- Sr(NO3)2 (Pa-3), sodium substitutional on strontium: r²SCAN with HSE06 band edges (remark: further charges may be stable) trap level Et − Ev (-/0) 2.24 eV, trap depth Ec − Et (-/0) 3.64 eV
- SrRuO3 (strontium ruthenium oxide) (Cm): r²SCAN (remark: elastically unstable) elastic stiffness constant C11 187 GPa, elastic stiffness constant C12 75.2 GPa, elastic stiffness constant C13 93.8 GPa, elastic stiffness constant C22 195 GPa, elastic stiffness constant C23 85.0 GPa, elastic stiffness constant C33 230 GPa
- NaIBr3 (P-1), (001) surface, 16.1 Å film: N12-SX surface ionization energy 7.12 eV
- CdZnO2 (cadmium zinc oxide) (P3m1), T = 300 K: r²SCAN median free path of the heat carriers 29 nm, median vg (heat carriers) 2.0 km s⁻¹, median τph (heat carriers) 15 ps
- FePtSb4 (P2/m): r²SCAN elastic stiffness constant C46 -7.1 GPa
- GeIrSe (P2_1), oxygen substitutional on selenium, crystallographic site 2a located at 0.34, 0.26, 0.94: r²SCAN with HSE06 band edges unpaired-spin count for q = 0 0.00, unpaired-spin count for q = -1 1, unpaired-spin count for q = -2 0.00
- intermetallic TiAuIn (F-43m): PET-OMAD-S (machine-learned potential) bulk elastic modulus 121 GPa
- Rb2AgBr3Cl (Amm2): LDA (remark: doubtful: it includes the strain energy of another functional's geometry) heat of formation -1.37 eV/atom
- BaAgGa3 (I4mm): HSE06 density of states within about 0.2 eV of the Fermi energy 0.360 states/eV per atom
- C12H6N2O4Pb (Pmn2_1): HSE06 calculated VBM–CBM gap 3.17 eV
- Ba3MgAg2 (P4/mmm): r²SCAN mean Bader basin volume V_Bader of Ba 32.2 Å³, mean Bader basin volume V_Bader of Mg 44.8 Å³, mean Bader basin volume V_Bader of Ag 38.8 Å³
- intermetallic La2RhPt4Sn3 (P-4m2): r²SCAN bare Drude plasma energy 3.13 eV, minimum unscreened plasma energy over polarizations 2.20 eV, lowest plasmon excitation energy 13.37 eV, Q_LSP (−ε′/ε″) at 633 nm 0.03, percentage of solar radiation absorbed by an opaque slab 44 %, VLT (10 nm film) 30 %
- Ho4RhIn (F-43m): r²SCAN electron occupation of the 5d subshell per holmium atom 2.0, occupied Ho 5d band center relative to the Fermi level -1.69 eV, electron occupation of the 4d subshell per rhodium atom 8.4, occupied Rh 4d band center relative to the Fermi level -2.78 eV, electron occupation of the 5s subshell per indium atom 1.1, occupied In 5s band center relative to the Fermi level -5.85 eV
- intermetallic MoAu5 (Cmmm): PBEsol (remark: not the ground state) min. optical phonon freq. at Γ (imag. as negative) 70.21 cm⁻¹
- CaGeO3 garnet, calcium on the germanium site, 4b (0 0.25 0.62), allowed μi giving the lowest defect E_form: r²SCAN with HSE06 band edges (remark: further charges may be stable) E_f(q = -1, EF = E_VBM) 5.02 eV, E_f(q = -2, EF = E_VBM) 6.72 eV
- CaAlTaO5 (C2/c), electrons: r²SCAN + spin-orbit coupling maximum PF/τ at 300 K 18 ×10¹⁰ W/(m K² s), maximum PF/τ at 600 K 39 ×10¹⁰ W/(m K² s), maximum PF/τ at 900 K 56 ×10¹⁰ W/(m K² s)
- TaV2Ga (P4/mmm), Si substituting for Ga, 1 in 8: HSE06 energy of substitution -0.72 eV
- orthorhombic CsPbBr3: HSE06+D3 (remark: of the electrons alone, at long wavelengths) RI 2.00, birefringence 0.0518
- α-MoGe2, mobile electrons: r²SCAN + spin-orbit coupling (remark: The undoped crystal's own electrons and holes change the coefficient by 10 μV/K or more up to 10²⁰ per cm³ at 300 K, up to 10²⁰ at 600 K and up to 10²¹ at 900 K, and the second set's often at heavier doping and lower temperature too. Those values, of which some even have their sign reversed, hang on the overlap, and on giving electrons and holes the same relaxation time) Seebeck coefficient at 300 K and a carrier concentration of 1e+18 cm⁻³ 3 μV K⁻¹, Seebeck coefficient at 300 K and a carrier concentration of 1e+20 cm⁻³ 0 μV K⁻¹, Seebeck coefficient at 300 K and a carrier concentration of 1e+21 cm⁻³ -26 μV K⁻¹
- ZnSbCl7 (C2/m): r²SCAN+rVV10 heat of formation -1.08 eV/atom
- intermetallic LaAu4In (F-43m): WC (remark: doubtful: it includes the strain energy of another functional's geometry) heat of formation -0.49 eV/atom
- Sc2Ga8Al (P4/mmm): r²SCAN L* (CIELAB colour) 88, CIELAB red-green coordinate a* -1, CIELAB b* (+ yellow, − blue) 1, C* (CIELAB color) 1
- orthorhombic BeSiN2, +1.6% biaxial strain parallel to (001), zero out-of-plane strain: evGW0@r²SCAN calculated minimum direct band gap 7.264 eV
- ScInN2 (scandium indium nitride) (Amm2): HSE06 calculated VBM–CBM gap 1.84 eV